First-principles data

When ZnPbO3 (#155) is calculated with DFT (r2SCAN), the softest optical mode frequency at q = 0 (negative if unstable) is 96.55 1/cm, the mean phonon thermal conductivity κph at a temperature of 300 K is 3.478 W/m·K, the κL perpendicular to c at 300 K is 3.455 W/m·K, the lattice contribution to the c-axis thermal conductivity at 300 K is 3.525 W/m·K and the average lattice thermal conductivity of the isotopically pure crystal at 300 K is 3.486 W/m·K. We ran DFT-PBEsol on TiSi3C4 (#156) and found that its softest optical mode frequency at q = 0 (negative if unstable) is 106.5 1/cm, its average high-frequency dielectric constant is 10.22, its mean phonon thermal conductivity κph at a temperature of 300 K is 131.7 W/m·K, its κL perpendicular to c at 300 K is 172.1 W/m·K, its lattice contribution to the c-axis thermal conductivity at 300 K is 51.03 W/m·K and its average lattice thermal conductivity of the isotopically pure crystal at 300 K is 149.1 W/m·K. When K2InLiTeSe (#24) is calculated with DFT-PBEsol, the softest optical mode frequency at q = 0 (negative if unstable) is -102.0 1/cm. We ran PET-OMat-S (machine-learned potential) on TiMoCo6 (#123) and found that its softest optical mode frequency at q = 0 (negative if unstable) is 162.2 1/cm. We ran DFT (r2SCAN) on BaPtAu4 (#65) (pressurized to 4 GPa) and found that its softest optical mode frequency at q = 0 (negative if unstable) is 52.15 1/cm. When Ca6HfS8 (#225) is calculated with PET-OMat-S (machine-learned potential), the softest optical mode frequency at q = 0 (negative if unstable) is 89.37 1/cm, the mean phonon thermal conductivity κph at a temperature of 300 K is 4.516 W/m·K and the average lattice thermal conductivity of the isotopically pure crystal at 300 K is 4.583 W/m·K. We ran PET-OMAD-S (machine-learned potential) on AgCuIn2Se4 (#82) (strained +3% in shear between [001] and [100]) and found that its softest optical mode frequency at q = 0 (negative if unstable) is 34.70 1/cm. We ran DFT (r2SCAN) on Ruddlesden-Popper barium orthostannate ((001) plane strained biaxially by +1.6%, remaining dimensions unchanged) and found that its softest optical mode frequency at q = 0 (negative if unstable) is 83.11 1/cm, its average high-frequency dielectric constant is 3.993, its orientationally averaged refractive index in the long-wavelength limit is 1.998 and its signed birefringence (nε − nω) is 0.021. When Al5PBi2Sb2 (#119) is calculated with MACE-MPA-0 (machine-learned potential), the softest optical mode frequency at q = 0 (negative if unstable) is 43.01 1/cm. When HfSn3S3Se5 (#156) (+0.5% strain applied along the [11-20] axis) is calculated with SevenNet-0+D3(BJ) (machine-learned potential), the softest optical mode frequency at q = 0 (negative if unstable) is 12.49 1/cm. When MoCu2Au2 (#164) is calculated with DFT-PBEsol, the softest optical mode frequency at q = 0 (negative if unstable) is 30.34 1/cm. When Li2GeSe3 (#44) is calculated with DFT-PBEsol, the softest optical mode frequency at q = 0 (negative if unstable) is 41.48 1/cm. We ran r2SCAN+D4 on RbBe2F5 (C2) and found that its softest optical mode frequency at q = 0 (negative if unstable) is 60.50 1/cm, its average high-frequency dielectric constant is 1.854 and its orientationally averaged refractive index in the long-wavelength limit is 1.362. Experimentally, RbBe2F5 (phase not stated) has a refractive index of 1.332 (mean index). We ran hybrid DFT (HSE06) on GeSnSSe (#8) (remark: doubtful: it relaxed to a cell whose proportions differ from the given one's by over 8%) and found that its softest optical mode frequency at q = 0 (negative if unstable) is 42.70 1/cm. When CdHg3Te4 (#115) is calculated with N12, the softest optical mode frequency at q = 0 (negative if unstable) is 22.56 1/cm. When calcium zirconate (CaZrO3) (#167) is calculated with DFT-PBEsol, the softest optical mode frequency at q = 0 (negative if unstable) is -141.0 1/cm, the average high-frequency dielectric constant is 4.648, the orientationally averaged refractive index in the long-wavelength limit is 2.156 and the signed birefringence (nε − nω) is -0.041. Experimentally, CaZrO3 (orthorhombic perovskite, Pnma) has a refractive index of 2.06 (at 589 nm, greatest principal value). When YZn3Ru2 (#65) (in the unit cell of YZn3Co2) is calculated with PET-OMat-S (machine-learned potential), the softest optical mode frequency at q = 0 (negative if unstable) is 64.00 1/cm. We ran DFT-PBEsol on monoclinic dicopper tin trisulfide (pressurized to 9 GPa) and found that its softest optical mode frequency at q = 0 (negative if unstable) is 38.98 1/cm. When LaGaSe2 (#6) is calculated with MACE-MPA-0 (machine-learned potential), the softest optical mode frequency at q = 0 (negative if unstable) is 77.57 1/cm. We ran DFT-PBEsol on NbMo2Si6 (C222) and found that its softest optical mode frequency at q = 0 (negative if unstable) is 176.9 1/cm. When NpAl3 (#221) (+4.5% strain applied along the [110] axis) is calculated with SevenNet-0 (machine-learned potential) (remark: not the ground state), the softest optical mode frequency at q = 0 (negative if unstable) is 86.57 1/cm. When β-NiMn (+4.5% strain applied along the [001] axis) is calculated with DFT (r2SCAN), the softest optical mode frequency at q = 0 (negative if unstable) is 253.4 1/cm. We ran DFT-PBEsol on TaTiNb4Si4 (#83) ((001) plane strained biaxially by +1%, remaining dimensions unchanged) and found that its softest optical mode frequency at q = 0 (negative if unstable) is 108.8 1/cm. We ran Stillinger-Weber (force field) on ZnCd2Se3 (P3m1) (-1% uniaxial strain along [0001]) and found that its softest optical mode frequency at q = 0 (negative if unstable) is 32.14 1/cm.